Calculated properties

Task: estimate the r²SCAN+U result for Na2NiHfO4 [C2/c].
Answer: magnetic moment 0.00 μB per formula unit

Task: estimate the r²SCAN result for Cu6 In1 [R-3].
Answer: total magnetic moment 0.00 μB per formula unit

Q: What does r²SCAN+rVV10 give for As4 Co3 Cu1 Ta1 [R3m]?
A: The net magnetic moment is 0.00 μB/formula unit.

Task: estimate the r²SCAN+rVV10 result for Tl2TcBr6 [Fm-3m].
Answer: magnetic moment per formula unit 0.00 μB